Calculated properties

Within r²SCAN+rVV10, Ba2SrCaS4 [P2/m] is found to have an elastic constant (C46) of 11.6 GPa. Within r²SCAN+rVV10, Y₄BiTeSe₂ [P2/m] is found to have an elastic constant (C11) of 124 GPa, an elastic constant (C12) of 37.4 GPa, an elastic constant (C13) of 56.1 GPa, an elastic constant (C22) of 125 GPa, an elastic constant (C23) of 56.7 GPa and an elastic constant (C33) of 114 GPa.